Simulation summary

Within r2SCAN+rVV10 with HSE06 band edges, Pnma Ca2Sn(001) on P4/nmm Ba2OTe(001) is found to have a valence band offset (Ca$_{2}$Sn relative to Ba$_{2}$OTe) of 2.70 eV and a conduction band offset (Ca$_{2}$Sn relative to Ba$_{2}$OTe) of 0.666 eV.
SnRuY$_{2}$C (P4/mmm, tetragonal) was studied in r2SCAN, where its unscreened intraband plasma energy equals 4.98 eV, its lowest principal unscreened plasma frequency equals 4.57 eV, its first (lowest) plasmon energy equals 15.59 eV, its quasi-static Q$_{LSPR}$ (−ε$_{1}$/ε$_{2}$) at 633 nm equals 0.04, its solar absorptance α$_{s}$ (opaque) equals 43 % and its daylight transmission at 10 nm thickness equals 26 %.
LaSiBO$_{5}$ (P3$_{1}$, trigonal) was studied in r2SCAN, where its phonon contribution to the Helmholtz free energy (T = 50 K) equals 96 meV per atom, its phonon contribution to the Helmholtz free energy (T = 100 K) equals 95 meV per atom, its phonon contribution to the Helmholtz free energy (T = 200 K) equals 88 meV per atom, its phonon contribution to the Helmholtz free energy (T = 298 K) equals 76 meV per atom, its phonon contribution to the Helmholtz free energy (T = 600 K) equals 7 meV per atom and its phonon contribution to the Helmholtz free energy (T = 1000 K) equals -134 meV per atom.
a PtAs$_{2}$(110) (Pa-3)/MoTe$_{2}$(0001) (P6$_{3}$/mmc) junction, fit 2 was studied in r2SCAN+rVV10 with HSE06 band edges, where its valence band offset (PtAs$_{2}$ relative to MoTe$_{2}$) equals 0.428 eV.